Simulation summary

Within r²SCAN+rVV10, amorphous (SiO2)0.62(CaO)0.38 (remark: a learned potential made the glass) is found to have a phonon contribution to the entropy at 300 K of 1.98 k_B per atom and an energy of zero-point motion of 90.0 meV atom⁻¹.

amorphous (ZnO)0.667(SnO2)0.275(In2O3)0.058 was studied in r²SCAN+rVV10 (remark: a learned potential made the glass), where its phonon contribution to the entropy at 300 K equals 2.69 k_B per atom and its energy of zero-point motion equals 61.0 meV atom⁻¹.

Within r²SCAN+rVV10, amorphous Zn33Sn26In21Ga20 oxide (remark: a learned potential made the glass) is found to have a phonon contribution to the entropy at 300 K of 2.56 k_B per atom and an energy of zero-point motion of 64.0 meV atom⁻¹.

amorphous Si0.84B0.16O0.364N1.037 was studied in r²SCAN+rVV10 (remark: a learned potential made the glass), where its phonon contribution to the entropy at 300 K equals 1.24 k_B per atom and its energy of zero-point motion equals 114 meV atom⁻¹.

amorphous Si0.75Zr0.25O0.687N0.875 was studied in r²SCAN+rVV10 (remark: a learned potential made the glass), where its phonon contribution to the entropy at 300 K equals 1.58 k_B per atom and its energy of zero-point motion equals 99.3 meV atom⁻¹.

amorphous (ZnO)0.71(GeO2)0.15(WO3)0.14 was studied in r²SCAN+rVV10 (remark: a learned potential made the glass), where its phonon contribution to the entropy at 300 K equals 2.69 k_B per atom and its energy of zero-point motion equals 65.5 meV atom⁻¹.

amorphous Al68Ti20Si12 oxide was studied in r²SCAN+rVV10 (remark: a learned potential made the glass), where its phonon contribution to the entropy at 300 K equals 1.66 k_B per atom and its energy of zero-point motion equals 89.7 meV atom⁻¹.

Within r²SCAN+rVV10, amorphous Ge24As30Te26Se20 (remark: a learned potential made the glass) is found to have a phonon contribution to the entropy at 300 K of 5.03 k_B per atom and an energy of zero-point motion of 25.4 meV atom⁻¹.

Within r²SCAN+rVV10, amorphous Ge14Te34Se30S22 (remark: a learned potential made the glass) is found to have a phonon contribution to the entropy at 300 K of 5.06 k_B per atom and an energy of zero-point motion of 27.5 meV atom⁻¹.

amorphous Ge39Sb19Te22Se20 was studied in r²SCAN+rVV10 (remark: a learned potential made the glass), where its phonon contribution to the entropy at 300 K equals 5.22 k_B per atom and its energy of zero-point motion equals 23.1 meV atom⁻¹.

amorphous (In2O3)0.385(HfO2)0.462(Ga2O3)0.154 was studied in r²SCAN+rVV10 (remark: a learned potential made the glass), where its phonon contribution to the entropy at 300 K equals 2.59 k_B per atom and its energy of zero-point motion equals 64.2 meV atom⁻¹.

Within r²SCAN+rVV10, amorphous Hf87Si13 oxynitride with 7% N (remark: a learned potential made the glass) is found to have a phonon contribution to the entropy at 300 K of 2.35 k_B per atom and an energy of zero-point motion of 72.3 meV atom⁻¹.

Within r²SCAN+rVV10, amorphous Si42S58 (remark: a learned potential made the glass) is found to have a phonon contribution to the entropy at 300 K of 2.98 k_B per atom and an energy of zero-point motion of 55.9 meV atom⁻¹.

Within r²SCAN+rVV10, amorphous Ge22Sb42Se36 (remark: a learned potential made the glass) is found to have a phonon contribution to the entropy at 300 K of 5.22 k_B per atom and an energy of zero-point motion of 23.1 meV atom⁻¹.

amorphous Ni55Zr26W9N10 was studied in r²SCAN (remark: a learned potential made the glass), where its phonon contribution to the entropy at 300 K equals 3.78 k_B per atom and its energy of zero-point motion equals 36.9 meV atom⁻¹.

Within r²SCAN+rVV10, amorphous (SiO2)0.729(B2O3)0.105(GeO2)0.166 (remark: a learned potential made the glass; the cells have voids) is found to have a phonon contribution to the entropy at 300 K of 1.80 k_B per atom and an energy of zero-point motion of 105 meV atom⁻¹.